First-principles data

B on N's site next to B on N's site in h-BN in P63/mmc was studied in HSE06, where its transition level above valence band (+1/0) equals 0.80 eV, its transition level below conduction band (+1/0) equals 4.76 eV, its transition level above valence band (0/-1) equals 3.88 eV, its transition level below conduction band (0/-1) equals 1.67 eV, its transition level above valence band (-1/-2) equals 4.96 eV and its transition level below conduction band (-1/-2) equals 0.59 eV.
Within HSE06, substitutional Na on the Hf site in a-O$_{66.67}$Hf$_{33.33}$ (mean across sites) (remark: this method failed its lab check; a learned potential made the glass) is found to have a transition level above valence band (-1/-2) of 2.10 eV, a transition level below conduction band (-1/-2) of 3.52 eV, a transition level above valence band (-2/-3) of 1.36 eV, a transition level below conduction band (-2/-3) of 4.26 eV, a transition level above valence band (-1/-3) of 1.73 eV and a transition level below conduction band (-1/-3) of 3.89 eV.
Ge on La's site next to Ge on La's site in hexagonal La2O3 in P-3m1 was studied in r2SCAN (remark: the host may rearrange around Ge_La–Ge_La(+3)), where its transition level above valence band (+3/+2) equals 0.02 eV.
Substitutional O on the As site in ZB GaAs was studied in r2SCAN (remark: the host may rearrange around O_As(-1)), where its transition level above valence band (+1/-1) equals 0.73 eV.
The Ba vacancy in Ba$_{3}$SrSb$_{2}$O$_{9}$ in P$\bar{1}$, #2 (2i site at (0.36, 0.68, 0.6)) was studied in r2SCAN with HSE06 band edges, where its transition level above valence band (-1/-2) equals 1.51 eV and its transition level below conduction band (-1/-2) equals 3.61 eV.
Substitutional La on the Al site in alpha-Al$_{2}$O$_{3}$ in R$\bar{3}$c, #167 was studied in HSE06, where its transition level above valence band (+2/+1) equals 0.55 eV, its transition level below conduction band (+2/+1) equals 7.54 eV, its transition level above valence band (+1/0) equals 0.73 eV and its transition level below conduction band (+1/0) equals 7.36 eV.
Substitutional Nb on the Te site in TeO$_{2}$ in C2/c, #15 was studied in HSE06, where its transition level above valence band (+1/-1) equals 2.03 eV, its transition level below conduction band (+1/-1) equals 1.74 eV, its transition level above valence band (-1/-3) equals 3.51 eV and its transition level below conduction band (-1/-3) equals 0.26 eV.
Within r2SCAN, interstitial F in amorphous Al3O3N (mean over sites) (remark: the same calculation in HSE06 failed its lab check in oxides; a learned potential made the glass) is found to have a transition level above valence band (0/-1) of 0.81 eV.